Computed values

At the r2SCAN+rVV10 level, Zr2BSb in P6_3/mmc, No. 194 shows a net magnetic moment μ of 0.00 μB/atom.
At the DFT-r2SCAN level, RhPtAs in Pnma shows a net magnetic moment μ of 0.00 μB/atom.
At the DFT-PBE level, Hg3Ni2Te2Cl6 in P-3m1, No. 164 shows a net magnetic moment μ of 0.00 μB/atom.
At the DFT-r2SCAN level, Hg4CdS5 in P3_221, No. 154 shows a net magnetic moment μ of 0.00 μB/atom.
At the r2SCAN+rVV10 level, KBe2F5 in P31m, No. 157 shows a net magnetic moment μ of 0.00 μB/atom.
According to DFT-PBE, Dy2GeTe in I4_1/amd, No. 141 (remark: 4f moments left out) has a net magnetic moment μ of 0.00 μB/atom.
At the r2SCAN+rVV10 level, Cs2ZnO2 in I4/mmm shows a net magnetic moment μ of 0.00 μB/atom.
At the DFT-r2SCAN level, K2Mn3P3 in Imm2, No. 44 (remark: the magnetic order is undecided) shows a net magnetic moment μ of 0.50 μB/atom.
At the DFT-r2SCAN level, Th in Fm-3m shows a net magnetic moment μ of 0.00 μB/atom.
At the DFT-r2SCAN level, CsV2S2F in P4/mmm, No. 123 shows a net magnetic moment μ of 0.00 μB/atom.
At the DFT-r2SCAN level, CsAsO2 in Pbcm, No. 57 shows a net magnetic moment μ of 0.00 μB/atom.
At the DFT-r2SCAN level, KNaCa2(BO3)2 in P-6, No. 174 shows a net magnetic moment μ of 0.00 μB/atom.